Simulation summary

Compound & Space group & Case & Functional & Remark & Result \\
\hline
β-MoSi$_{2}$ & P6$_{2}$22 & C dopant on a Si site ($\mathrm{C_{Si}}$), 1 of 18 replaced & HSE06 & - & theoretical maximum gap around the Fermi energy 0.420 eV; theoretical occupied-unoccupied gap 0.420 eV \\
CaRhO3 & P21/m & - & r2SCAN & - & spontaneous magnetization 0.21 T; spin polarization ratio at the Fermi level -100 % \\
VRbCsSe$_{3}$ & C2/m & - & r2SCAN+rVV10 & - & selenium 4p occupation number per atom 4.8; occupied Se 4p band centre relative to the VBM -2.34 eV \\
LiMg2RuH7 & P63/mmc & - & HSE06 & - & high-frequency dielectric constant 3.88; real part of the refractive index 1.97; birefringence δ 0.161; R (below E$_{g}$) 0.106; electronic dipole polarizability 11.7 Å³ per formula unit \\
CuSrH$_{3}$ & Cmc2$_{1}$ & external pressure of 2.5 GPa & r2SCAN & - & maximum first-shell bond length around hydrogen 1.660 Å; ΔV/V$_{0}$ -4.993 % \\
ZnCdTe$_{2}$ & I$\bar{4}$2d & - & GW (G0W0 from r2SCAN) & - & theoretical band gap E$_{g}$ 2.1 eV \\
La2Rh4AlSi3 & P-4m2 & - & r2SCAN & - & plasma frequency ω$_{p}$ 3.78 eV; square root of the mean-square Fermi velocity 3.76 ×10⁵ m/s; λ × ρ$_{0}$ 14.2 ×10⁻¹⁶ Ω m²; smallest principal plasma frequency 2.32 eV; ħω_p (max) 4.32 eV; resistivity scaling figure of merit ρλ for the best axis 11.0 ×10⁻¹⁶ Ω m² \\
Fm-3m NbN(100) on Pnma YScO3(001) & - & - & r2SCAN+rVV10 with HSE06 band edges & this method failed a lab check: a barrier's change between two metals on one substrate & electron Schottky barrier 2.22 eV; hole Schottky barrier 4.09 eV \\